Simulation summary

[PET-OMat-S (machine-learned potential)] Zn₈Au₃ [C2/m, no. 12]: cell volume = 342.3 Å³, number of atoms in the cell = 22
[PET-MAD-S 1.6+D3(BJ) (machine-learned potential)] BiAs₂Te₃ [P3̄m1, no. 164]: cell volume (Z = 2) = 351.5 Å³
[r²SCAN+rVV10] ZrMo₂S₃Te₃ [P3m1, no. 156]: cell volume (9 atoms) = 207.9 Å³
[DFT (PBEsol)] Zn₃Cd₃SSe₅ [P3m1, no. 156]: cell volume (12 atoms) = 296.1 Å³
[DFT (PBEsol)] Cu₄Na₃S₄ [P2/m, no. 10]: cell volume = 190.7 Å³, number of formula units Z = 1, volume per atom = 17.34 Å³
[DFT (r2SCAN)] BaScSi [P4/nmm]: cell volume = 175.0 Å³, number of atoms in the cell = 6
[HSE06+D3] GaSe (gallium selenide) [Pnnm, no. 58]: cell volume (Z = 4) = 173.8 Å³
[DFT (PBE)] rock salt sodium fluoride: cell volume = 104.9 Å³, number of atoms in the cell = 8
[DFT (PBEsol)] AlGa₂Sc₃N₆ [Cm, no. 8]: cell volume (24 atoms) = 297.8 Å³
[DFT (r2SCAN)] Ni₄PdCo₂Fe [P4̄m2, no. 115]: cell volume = 91.23 Å³, number of formula units Z = 1, volume per atom = 11.40 Å³
[optB86b-vdW+U] GaHg₂CsSe₄ [I222, no. 23]: cell volume (16 atoms) = 507.4 Å³, volume per atom = 31.71 Å³
[DFT (r2SCAN)] AgLaSi₂ [Cmcm, no. 63]: cell volume (Z = 4) = 327.5 Å³
[rev-vdW-DF2] HfSiCSn [R3m, no. 160]: cell volume (hexagonal axes, Z = 6) = 425.0 Å³, volume per atom = 17.71 Å³
[DFT (LDA)] BaSrCuO2Br [R3m]: cell volume (hexagonal axes) = 412.7 Å³, number of formula units Z = 3, volume per atom = 22.93 Å³
[DFT (PBEsol)] NbTiO₄ [Imm2, no. 44] (remark: doubtful): cell volume (Z = 2) = 216.2 Å³
[DFT (PBEsol)] GeGa₂Te₄ [I4̄m2, no. 119]: cell volume = 371.6 Å³, number of atoms in the cell = 14
[DFT (r2SCAN)] monoclinic yttrium niobate: cell volume = 295.4 Å³, number of atoms in the cell = 24
[PET-OMAD-S (machine-learned potential)] WTaCN [Cm, no. 8]: cell volume (Z = 2) = 84.13 Å³
[HSE12s] Al₂BaS₂Se₂ [Cccm, no. 66]: cell volume = 770.6 Å³, number of atoms in the cell = 28
[DFT (PBE)] W2GeSi3 [Aem2]: cell volume (24 atoms) = 341.0 Å³
[DFT (r2SCAN)] RbTlO₄C [P6̄, no. 174]: cell volume (7 atoms) = 106.3 Å³
[PET-OMat-S (machine-learned potential)] Hf₄SiC₂As [P6̄m2, no. 187]: cell volume = 126.3 Å³, number of atoms in the cell = 8
[r²SCAN+D3(BJ)] ThTe₂I₂ [C2/m, no. 12]: cell volume (Z = 4) = 808.6 Å³
[DFT (r2SCAN)] γ-yttrium disilicate: cell volume (22 atoms) = 283.8 Å³, volume per atom = 12.90 Å³
[DFT (r2SCAN)] AgTaP2O6(P2O7) [P212121]: cell volume (76 atoms) = 1029 Å³
[r²SCAN+rVV10] ReHg₃O₆ [P1̄, no. 2]: cell volume = 373.0 Å³, number of atoms in the cell = 20
[MACE-MPA-0 (machine-learned potential)] Al₃ScN₄ [P3m1, no. 156]: cell volume = 92.50 Å³, number of formula units Z = 1
[optB88-vdW] Al₂SbAs [P4̄m2, no. 115]: cell volume = 107.2 Å³, number of formula units Z = 1
[DFT (LDA)] GeO₂ (germanium dioxide) [C2/c, no. 15]: cell volume = 343.4 Å³, number of formula units Z = 8, volume per atom = 14.31 Å³
[r²SCAN+rVV10] K₇CsSi₈ [P23, no. 195]: cell volume = 2022 Å³, number of atoms in the cell = 64
[r²SCAN+rVV10] WSBr [F-43m]: cell volume = 983.5 Å³, number of atoms in the cell = 48
[DFT (r2SCAN)] WIn₂O₃ [Pmmm, no. 47]: cell volume = 100.3 Å³, number of formula units Z = 1